Within band alignment in G0W0 (on r2SCAN's bands), the (010) face of orthorhombic MgAl2GeN4 (space group Pmn21) (remark: about 0.4 eV less on a face of like energy) is found to have a surface ionisation energy by G0W0 at the most stable face of 7.12 eV and a surface electron affinity by G0W0 at the most stable face of 1.60 eV.

Within r2SCAN, orthorhombic BaCu2Si2 (space group Cmcm) is found to have a unscreened plasma energy of free electrons of 4.24 eV, a least unscreened plasma energy over polarisations of 3.02 eV, a lowest plasmon of 12.11 eV, a plasmonic quality −ε1/ε2 at 633 nm of 0.26, a sunlight absorbed by an opaque piece of 48 % and a daylight through a 10 nm film of 35 %.

Within r2SCAN, tetragonal SrIn4Sn4 (space group P42/nmc) is found to have a reflectance (450 nm) of 73 %, a reflectance (550 nm) of 77 %, a reflectance (633 nm) of 77 % and a reflectance (650 nm) of 76 %.

The (11-20) surface of Y2In (space group P63/mmc) (ending in Y2In over Y2In) was studied in r2SCAN, where its tensile surface stress averaged over directions equals 1.3 N/m.

Within PBEsol, a Pd(Ni) center in tetragonal TiRh2Ni (space group P4/mmm) (substituted fraction x = 1/8) is found to have a substitution energy of -0.02 eV.

Within r2SCAN, orthorhombic Lu2Rh3Al9 (space group Cmcm) is found to have a magnetic moment of 0.00 μB per atom.

Within r2SCAN, cubic ScCo4In (space group F-43m) is found to have a states at the Fermi level of 1.07 per eV per atom.

Within r2SCAN+rVV10, the (10-12) surface of Ti2Sn (space group P63/mmc) is found to have a surface energy of 1.67 J/m².

tetragonal TbCuAs2 (space group P4/nmm) was studied in r2SCAN, where its electrons per atom (filled shells, Tb 5d) equals 2.2, its electrons per atom (filled shells, Cu 3d) equals 9.7, its band centre from the Fermi level (filled shells, Cu 3d) equals -3.03 eV, its electrons per atom (filled shells, As 4s) equals 1.6, its band centre from the Fermi level (filled shells, As 4s) equals -11.08 eV and its electrons per atom (filled shells, As 4p) equals 3.7.

tetragonal Na2SrCeF8 (space group I-4m2) was studied in r2SCAN, where its field gradient Vzz (F) equals 3.70 ×10²¹ V/m² and its field gradient's asymmetry (F) equals 0.11.

Within PBEsol, the (001) face of tetragonal NdScSi (space group I4/mmm) is found to have a surface energy of 0.79 J/m².

orthorhombic Cu2RhF6 (space group Pnnm) was studied in r2SCAN, where its mean phonon frequency (Cu) equals 164 cm-1, its mean phonon frequency (Rh) equals 243 cm-1 and its mean phonon frequency (F) equals 291 cm-1.

trirutile LiFe2F6 (space group P42nm) (evaluated at temperature T = 300 K) was studied in r2SCAN+U, where its median free path (heat carriers) equals 12 nm, its median speed (heat carriers) equals 2.7 km/s and its median lifetime (heat carriers) equals 3.8 ps.

Within r2SCAN+rVV10 with HSE06 band edges, V on Mg's site in Ag2MgSiTe4 (space group I-42m) (remark: further charges may be stable) is found to have a zero phonon line (electron capture at charge +1) of 1.01 eV, a relaxation energy (electron capture at charge +1) of 0.24 eV, a mean phonon energy (electron capture at charge +1) of 19 meV, a lower bound on the Huang Rhys factor (electron capture at charge +1) of 12.1, a classical barrier to nonradiative capture (electron capture at charge +1) of 0.64 eV and an emission peak if radiative (electron capture at charge +1) of 0.78 eV.

Within r2SCAN + spin-orbit coupling, tetragonal NiFeSe2 (space group P-4m2) is found to have an orbital moments (spins along c, Ni) of 0.049 μB and an orbital moments (spins along b, Ni) of 0.044 μB.

Within r2SCAN with HSE06 band edges, a Mg(La) center in alpha-La2W2O9 (site multiplicity 2, Wyckoff letter i, coordinates 0.34, 0.85, 0.74) (remark: further charges may be stable) is found to have a zero phonon line (electron capture at charge 0) of 3.27 eV, a relaxation energy (electron capture at charge 0) of 1.35 eV, a mean phonon energy (electron capture at charge 0) of 46 meV, a lower bound on the Huang Rhys factor (electron capture at charge 0) of 29.4, a classical barrier to nonradiative capture (electron capture at charge 0) of 0.68 eV and an emission peak if radiative (electron capture at charge 0) of 1.92 eV.

The V 2p3/2 core level of GdFeO3-type YVO3 was studied in r2SCAN+U, where its binding energy from the valence band top equals 514.50 eV.

Rb2TlVOF5 (space group I4mm) was studied in r2SCAN+U, where its calculated least direct gap equals 2.38 eV and its calculated band gap with spin-orbit coupling equals 2.35 eV.

trigonal CoZn2 (space group P-3m1) was studied in r2SCAN, where its volume equals 12.8 Å³ per atom.

Within r2SCAN+rVV10, hexagonal BaAs (space group P-6m2) is found to have an energy above hull of 49 meV/atom, a cohesive energy of 3.90 eV/atom and a density of 4.92 g/cm³.

trigonal AlB2P3 (space group P3m1) (external pressure of 12 GPa) was studied in LDA, where its lowest optical phonon at the zone centre (negative if imaginary) equals 88.99 cm⁻¹.

Within LDA, Ti3Cr3Si2 (space group R32) (remark: doubtful: it includes the strain energy of another functional's geometry) is found to have a formation energy of -0.41 eV per atom.

Within r2SCAN+rVV10, orthorhombic RbAgThS3 (space group Cmcm) is found to have an electron density of states mass of 1.6 m_e, an effective density of conduction states at 300 K of 4.9e+19 per cm³, a distance to the next conduction band of 0.00 eV, a hole mass of 1.8 m_e, a hole density of states mass of 3.5 m_e and an effective density of valence states at 300 K of 1.6e+20 per cm³.

Within HSE06, of the electrons alone, at long wavelengths, rhombohedral Sr2Zr7O16 (space group R-3) is found to have a birefringence of 0.038 and a refractive index of 2.046.

Within r2SCAN, the (321) face of cubic Sc4Os7Ge6 (space group Im-3m) is found to have a surface energy of 1.92 J/m².

orthorhombic Cu5AgZn6 (space group Cmmm) was studied in r2SCAN, where its reflectance (450 nm) equals 56 %, its reflectance (550 nm) equals 57 %, its reflectance (633 nm) equals 86 % and its reflectance (650 nm) equals 91 %.

tetragonal La2Pd4AlSi3 (space group P-4m2) was studied in r2SCAN, where its electrons per atom (filled shells, Al 3p) equals 2.1, its band centre from the Fermi level (filled shells, Al 3p) equals -3.24 eV, its electrons per atom (filled shells, Si 3p) equals 2.9 and its band centre from the Fermi level (filled shells, Si 3p) equals -3.14 eV.

HfNbMoAl (space group F-43m) was studied in r2SCAN (remark: metallic, and in good metals electrons carry most of the heat), where its bulk over shear modulus equals 3.23, its longitudinal sound speed equals 5.06 km/s, its transverse sound speed equals 2.37 km/s, its mean sound speed equals 2.67 km/s, its Debye temperature equals 305 K and its minimum lattice thermal conductivity equals 0.81 W/(m K).

Ra2EuUO6 (space group P21/c) was studied in r2SCAN, where its site moments (Eu) equals 6.21 μB and its site moments (U) equals 0.58 μB.

Within r2SCAN+rVV10, Ba2ZnSbS5 (space group Cmc21) is found to have a mean Bader basin volume (Ba) of 25.7 Å³, a mean Bader basin volume (Zn) of 13.6 Å³, a mean Bader basin volume (Sb) of 18.1 Å³ and a mean Bader basin volume (S) of 28.9 Å³.

Within a dielectric-dependent hybrid + spin-orbit coupling, the KTaO3/BiAlO3 heterojunction on Ba0.5Pb0.5GeO3(001) (remark: this method failed a lab check: barrier for electrons) is found to have an electron barrier from the first layer into the second of -0.484 eV.

Within HSE06+D3, 4H-cadmium dibromide is found to have a magnetic moment of 0.00 μB per atom.